First-principles data

Formula; Symmetry; measured; Functional; Remark; LO phonon at Γ [cm⁻¹]
Li2GeO3; Cmc2_1; -; BLYP; the highest of several in any direction; 835
rock-salt CoO; Fm-3m; zone-centre LO phonon 520 cm⁻¹ (rock-salt, neutron scattering); DFT-PBEsol; "the mean of the levels into which its lower symmetry splits it; the same as its TO mode, since it is a metal in this method"; 361